Simulation summary

[r2SCAN+rVV10] NiS bilayer: interlayer normal stiffness = 110 GPa/nm, interfacial shear stiffness = 19.0 GPa/nm, vertical separation Δz from the lower layer's top atom to the upper layer's bottom atom = 2.81 Å
[r2SCAN+rVV10] NaTaCl6 bilayer (remark: this method failed a lab check: normal stiffness): interlayer normal stiffness = 31.4 GPa/nm